Calculated properties

HSE06 predicts that the Nb$_\text{Zr}$ defect in amorphous zirconium-oxygen (33.3 at.% Zr and 66.7 at.% O) (mean over sites) (remark: this method missed its lab check; a learned potential made the glass) has a vertical level above valence band (charge +1 to 0) of 4.72 eV, a vertical level below conduction band (charge +1 to 0) of 0.49 eV, a vertical level above valence band (charge 0 to +1) of 2.68 eV, a vertical level below conduction band (charge 0 to +1) of 2.53 eV, a vertical level above valence band (charge -1 to 0) of 3.45 eV and a vertical level below conduction band (charge -1 to 0) of 1.76 eV.

HSE06 predicts that the O$_\text{i}$ defect in amorphous silicon-nitrogen-oxygen (36.4 at.% Si, 18.2 at.% N and 45.5 at.% O) (mean over sites) (remark: this method missed its lab check in oxides; a learned potential made the glass; HSE06 spreads holes too much in silica; only 3 of 6 sites gave a value) has a vertical level above valence band (charge +1 to 0) of 2.96 eV and a vertical level below conduction band (charge +1 to 0) of 2.49 eV.